Calculated properties

Calculations on Ag incorporated on the Ni sublattice (Ag_Ni) (6-fold site) in intermetallic La3Ni7Cu2 in C2/m, monoclinic (1 in 21) with MACE-MPA-0 (machine-learned potential) yield an energy of substitution of 0.68 eV. Calculations on In incorporated on the Nb sublattice (In_Nb) (6-fold site) in Nb3B2 (niobium boride) in P4/mbm, tetragonal (1 in 18) with GGA-PBEsol yield an energy of substitution of 4.06 eV. Calculations on Si incorporated on the Al sublattice (Si_Al) in intermetallic MgLaPt4Al2 in R-3m, rhombohedral (1 in 8) with GGA-PBEsol yield an energy of substitution of 0.48 eV. With r²SCAN, we obtain for Mo incorporated on the Cr sublattice (Mo_Cr) in intermetallic CrRh3 in Pm-3m, cubic (1 in 8) an energy of substitution of -0.42 eV. Calculations on As incorporated on the N sublattice (As_N) (next to 2 Nb and 3 Ta) in ordered Ta0.5Nb0.5N in P321, trigonal (1 in 18) with HSE (remark: doubtful: it includes the strain energy of another functional's geometry) yield an energy of substitution of 5.87 eV. Calculations on Cl incorporated on the O sublattice (Cl_O) (site 3 of 3) in KBa3Nb4O12 (potassium barium niobium oxide) in P4/mmm, tetragonal (1 in 24) with r²SCAN yield an energy of substitution of 4.48 eV. With PET-OMAD-S (machine-learned potential), we obtain for Al incorporated on the Zn sublattice (Al_Zn) in intermetallic Pd9CuZn2 in P4/mmm, tetragonal (1 in 8) an energy of substitution of -1.32 eV. With HSE, we obtain for N substituting for O (next to 1 Bi and 2 Ga) in GaBiO4 in Cmmm (1 in 16) (remark: doubtful: it includes the strain energy of another functional's geometry) an energy of substitution of 4.28 eV. Calculations on In incorporated on the Ti sublattice (In_Ti) in ordered Zr0.5Ti0.5Te2 in P2/m, monoclinic (1 in 4) with r²SCAN+rVV10 (remark: doubtful: it includes the strain energy of another functional's geometry) yield an energy of substitution of 2.11 eV. Calculations on W incorporated on the Pt sublattice (W_Pt) (site 3 of 3) in platinum(II) sulfide (PtS) in P42/m, tetragonal (1 in 16) with GGA-PBEsol yield an energy of substitution of 2.63 eV. Calculations on Ge substituting for Ga in MnAu2Ga in Fm-3m (1 in 8) with r²SCAN+rVV10 yield an energy of substitution of 0.75 eV. With MACE-MPA-0 (machine-learned potential), we obtain for Zn incorporated on the Co sublattice (Zn_Co) in intermetallic CrMn2Co in Fm-3m, cubic (1 in 8) an energy of substitution of 0.52 eV. Calculations on Ti incorporated on the Cd sublattice (Ti_Cd) in chalcopyrite cadmium germanium phosphide (1 in 8) with r²SCAN yield an energy of substitution of -0.31 eV. Calculations on Hg incorporated on the Ag sublattice (Hg_Ag) in stannite CdAg2GeSe4 (1 in 8) with SCAN+rVV10 (remark: doubtful: it includes the strain energy of another functional's geometry) yield an energy of substitution of 0.57 eV. Calculations on Al incorporated on the Mg sublattice (Al_Mg) in magnesium sesquicarbide (Mg2C3) in C2/m, monoclinic (1 in 24) with WC (remark: doubtful: it includes the strain energy of another functional's geometry) yield an energy of substitution of 1.41 eV. With HSE, we obtain for P incorporated on the N sublattice (P_N) in Mo3Zn2N (molybdenum zinc nitride) in P4132, cubic (1 in 4) (remark: doubtful: it includes the strain energy of another functional's geometry) an energy of substitution of 0.95 eV. Calculations on Cd substituting for Ga in YPd5Ga in P4/mmm (1 in 4) with MS-B86bl (remark: doubtful: it includes the strain energy of another functional's geometry) yield an energy of substitution of 2.22 eV. Calculations on In incorporated on the Mg sublattice (In_Mg) in intermetallic MgZnGaAl2 in I4mm, tetragonal (1 in 5) with DFT-LDA (remark: doubtful: it includes the strain energy of another functional's geometry) yield an energy of substitution of 0.54 eV. Calculations on As incorporated on the Te sublattice (As_Te) (site 1 of 2) in In4Te2SeS in R3m, rhombohedral (1 in 8) with r²SCAN+rVV10 yield an energy of substitution of 1.20 eV. Calculations on Ga substituting for Au (4-fold site) in La2IrAu3Al4 in C222 (1 in 9) with PET-OMat-S (machine-learned potential) yield an energy of substitution of 0.36 eV. With r²SCAN+rVV10, we obtain for Ni incorporated on the Cu sublattice (Ni_Cu) in Cu2MgSiSe4 in Pmn21, orthorhombic (1 in 8) (remark: doubtful: it includes the strain energy of another functional's geometry) an energy of substitution of 0.58 eV. Calculations on Pb incorporated on the In sublattice (Pb_In) in intermetallic Ag5In in P-62m, hexagonal (1 in 6) with PET-OMat-S (machine-learned potential) yield an energy of substitution of 0.59 eV. Calculations on Se incorporated on the As sublattice (Se_As) (next to 2 Al and 2 Ga) in Al3Ga5As2Sb6 in Pm, monoclinic (1 in 4) with HSE (remark: doubtful) yield an energy of substitution of 0.28 eV. With GGA-PBEsol, we obtain for Bi substituting for Sb in La2AsSb in R-3m (1 in 7) an energy of substitution of 0.41 eV.